compound	space group	case	functional	result
MnTl$_3$O$_4$	P6$_3$	element: Tl	harmonic phonons (r²SCAN+rVV10, with PBEsol+U's Born charges)	r2SCAN ratio of the top to the bottom of the first phonon gap (1 if gapless) 1.13; E$_{ZPE}$ (r2SCAN) 46.4 meV per atom; r2SCAN phonon entropy S$_{ph}$(298 K) 289.6 J/(mol K); C$_V$(298 K) from r2SCAN harmonic phonons 168.0 J/(mol K); Tl phonon band center from r2SCAN 55 cm⁻¹; average force constant of the Tl atoms from the r2SCAN meta-GGA 51 N/m
Be$_3$Co$_4$Ti	P4/mmm	element: Co	r²SCAN, harmonic	r2SCAN ratio of the top to the bottom of the first phonon gap (1 if gapless) 1.14; E$_{ZPE}$ (r2SCAN) 60.9 meV per atom; r2SCAN phonon entropy S$_{ph}$(298 K) 150.4 J/(mol K); Co phonon band center from r2SCAN 229 cm⁻¹; average force constant of the Co atoms from the r2SCAN meta-GGA 202 N/m; single-axis r.m.s. atomic displacement √⟨u²⟩ of Co at T = 0 K (r2SCAN meta-GGA) 0.0374 angstrom
TaZrBa$_2$O$_6$	Fm$\bar{3}$m	-	r²SCAN, harmonic	r2SCAN ratio of the top to the bottom of the first phonon gap (1 if gapless) 1.13; E$_{ZPE}$ (r2SCAN) 54.4 meV per atom; r2SCAN phonon entropy S$_{ph}$(298 K) 237 J/(mol K)
Sc2RuGe	F-43m	-	r²SCAN, harmonic	r2SCAN ratio of the top to the bottom of the first phonon gap (1 if gapless) 1; E$_{ZPE}$ (r2SCAN) 32.5 meV per atom; r2SCAN phonon entropy S$_{ph}$(298 K) 134.4 J/(mol K)
SnAu$_2$Na$_3$	Fmm2	-	r²SCAN, harmonic	r2SCAN ratio of the top to the bottom of the first phonon gap (1 if gapless) 1; E$_{ZPE}$ (r2SCAN) 20.9 meV per atom; r2SCAN phonon entropy S$_{ph}$(298 K) 264.0 J/(mol K)
pyrochlore Mn$_2$Y$_2$O$_7$	-	-	harmonic phonons (r²SCAN, with PBEsol+U's Born charges)	r2SCAN ratio of the top to the bottom of the first phonon gap (1 if gapless) 1.04; E$_{ZPE}$ (r2SCAN) 70.8 meV per atom; r2SCAN phonon entropy S$_{ph}$(298 K) 186 J/(mol K); C$_V$(298 K) from r2SCAN harmonic phonons 205 J/(mol K)
L12 SnPd$_3$	Pm$\bar{3}$m	element: Pd	r²SCAN, harmonic	r2SCAN ratio of the top to the bottom of the first phonon gap (1 if gapless) 1; E$_{ZPE}$ (r2SCAN) 23.3 meV per atom; r2SCAN phonon entropy S$_{ph}$(298 K) 158.4 J/(mol K); Pd phonon band center from r2SCAN 128 cm⁻¹; average force constant of the Pd atoms from the r2SCAN meta-GGA 115 N/m; single-axis r.m.s. atomic displacement √⟨u²⟩ of Pd at T = 0 K (r2SCAN meta-GGA) 0.0383 angstrom
Y3Te2Se2	C2/m	element: Y	r²SCAN, harmonic	r2SCAN ratio of the top to the bottom of the first phonon gap (1 if gapless) 1; E$_{ZPE}$ (r2SCAN) 23.6 meV per atom; r2SCAN phonon entropy S$_{ph}$(298 K) 276.5 J/(mol K); Y phonon band center from r2SCAN 131 cm⁻¹; average force constant of the Y atoms from the r2SCAN meta-GGA 101 N/m; single-axis r.m.s. atomic displacement √⟨u²⟩ of Y at T = 0 K (r2SCAN meta-GGA) 0.0414 angstrom